First-principles data

Crystal & Space group & Method & Electron DOS mass [mₑ] & Hole density-of-states effective mass [mₑ] & avg. m_h* [mₑ] & Smallest vertical gap to the next band up among states near the conduction band edge [eV] & Minimum directional electron effective mass [mₑ] & Heaviest principal electron mass [mₑ] \\
\hline
Mg2SnGeP4 & I-4 & a calculation of effective masses (r²SCAN on HSE06's structure, without spin-orbit coupling) & 1.54 & 0.73 & 0.62 & 0.08 & 0.46 & 0.65 \\